{"formula": "SrGaP", "sg": "P4/nmm, No. 129", "xc": "HSE", "unit cell volume (6 atoms) [Å³]": 164.6}
{"formula": "SnSi₃", "sg": "P3m1, No. 156", "xc": "BLYP", "unit cell volume [Å³]": 101.2, "number of formula units Z": 1}
{"formula": "LiMnPO₄", "sg": "Pnma, No. 62", "xc": "PET-OMat-S (machine-learned potential)", "unit cell volume (28 atoms) [Å³]": 312.3}
{"formula": "PbF2", "sg": "Fm-3m", "xc": "GGA-PBEsol", "unit cell volume [Å³]": 204.7, "number of atoms in the cell": 12}
{"formula": "LiAsO₂", "sg": "P4/nmm, No. 129", "xc": "HSE", "unit cell volume (Z = 2) [Å³]": 91.76, "volume per atom [Å³]": 11.47}
{"formula": "ScBN₂", "sg": "Pna2₁, No. 33", "xc": "DFT-LDA", "unit cell volume [Å³]": 141.2, "number of atoms in the cell": 16, "volume per atom [Å³]": 8.822}
{"formula": "Hg₂CdF₄", "sg": "P4/nmm, No. 129", "xc": "r²SCAN", "unit cell volume (Z = 2) [Å³]": 221.6}
{"formula": "Hf2NbMo3", "sg": "R-3m", "xc": "PET-MAD-S 1.6 (machine-learned potential)", "unit cell volume (hexagonal axes) [Å³]": 330.6, "number of atoms in the cell": 18}